First-principles data

Q: What does MACE-MPA-0 (machine-learned potential) give for Zn$_{2}$Au$_{4}$HfMg (#123)?
A: The volume of the conventional unit cell is 139.9 Å³, the number of formula units Z is 1 and the volume per atom is 17.49 Å³.